First-principles data

crystal; symmetry; system; functional; remark; formation energy with the Fermi level at midgap [eV]
AlN; -; palladium atom occupying an aluminum lattice site, defect formation energy minimized over growth conditions; r2SCAN with HSE06 band edges; -; 5.31
monoclinic SiS2; P2_1/c; boron atom occupying a silicon lattice site, defect formation energy minimized over growth conditions; r2SCAN+rVV10 with HSE06 band edges; -; 0.60
trigonal Ca2SrP2; P-3m1; lanthanum atom occupying a strontium lattice site, defect formation energy minimized over growth conditions; r2SCAN+rVV10 with HSE06 band edges; -; -0.22
triclinic Bi7Ba10Sb3O30; P-1; vacancy on the bismuth sublattice, 2i site at (0.4, 0.8, 0.4), under the growth conditions most favorable for the defect; r2SCAN with HSE06 band edges; further charges may be stable; 1.05
monoclinic Ba2P2S6; P2_1/c; arsenic atom occupying a sulfur lattice site, lattice site 4e (0.31, 0.53, 0.25), growth environment where the defect forms most readily; r2SCAN+rVV10 with HSE06 band edges; -; 1.17
tetragonal BaGe2P2; P4_2mc; oxygen atom occupying a phosphorus lattice site, defect formation energy minimized over growth conditions; r2SCAN with HSE06 band edges; -; 2.05
hexagonal MoSeS; P-6m2; sulfur self-interstitial, defect formation energy minimized over growth conditions; r2SCAN+rVV10 with HSE06 band edges; further charges may be stable; 3.43
monoclinic Zn2GeSiN4; P2_1; vacancy on the silicon sublattice, in equilibrium with the host's decomposition products; r2SCAN with HSE06 band edges; further charges may be stable; 7.20
K2(OH)Br; P21/m; interstitial O, in the growth that favours it most; r2SCAN with HSE06 band edges; -; 1.89
Sr6Y2Al4O15; C2; La on Sr's site, site 2b at 0 0.94 0.5, in the growth that favours it most; r2SCAN with HSE06 band edges; further charges may be stable; -1.35
Ca4Bi2O; I4/mmm; Te on Bi's site, in the growth that favours it most; r2SCAN+rVV10 with HSE06 band edges; -; -0.16
gahnite (Al2ZnO4); -; silicon atom occupying an aluminum lattice site, defect formation energy minimized over growth conditions; r2SCAN with HSE06 band edges; -; 0.16